monoclinic FeCr2S2Se2 (C2/m) / GGA-PBE / unit cell volume 243.6 Å³ / number of formula units Z 2
alabandite (manganese sulfide) / r2SCAN, at 300 K with vibrations / unit cell volume (8 atoms) 140.2 Å³
orthorhombic rubidium orthoborate (Cmcm) / GGA-PBE / cell volume 626.1 Å³ / number of formula units Z 4
monoclinic MnAlB (C2/m) / r²SCAN / cell volume 123.4 Å³ / number of atoms in the cell 12
Ag8Al8TeS15 (C2) / r²SCAN / volume of the conventional unit cell (64 atoms) 1388 Å³
weberite-type Y3TaO7 (C222_1) / r²SCAN / volume of the conventional unit cell 585.2 Å³ / number of formula units Z 4
FeB-type titanium monoboride / optB88-vdW / conventional cell volume 85.20 Å³ / number of formula units Z 4 / volume per atom 10.65 Å³
rhombohedral SrAl2SnO6 (R-3) / r2SCAN+D3(BJ) / unit-cell volume (hexagonal axes, Z = 3) 394.7 Å³
L12 PtPd3 (Pm-3m) / r²SCAN / unit cell volume 60.07 Å³ / number of formula units Z 1
cubic barium hexafluorotitanate (Fm-3m) / r²SCAN / conventional cell volume (Z = 4) 712.1 Å³ / volume per atom 22.25 Å³
ZrSi (Cmmm) / GGA-PBE / cell volume V (4 atoms) 72.67 Å³
Pt (Fm-3m) / GGA-PBEsol / unit-cell volume (4 atoms) 60.14 Å³